Calculated properties

[r²SCAN+rVV10] Cs2Pb2O3 (space group I213) (remark: without LO-TO splitting): highest zone-center phonon = 595 cm⁻¹
[DFT (r2SCAN)] In2CoNiSb2 (space group R3m), +1% biaxial strain in the (10-10) plane, other dimensions held (remark: without LO-TO splitting): highest zone-center phonon = 186 cm⁻¹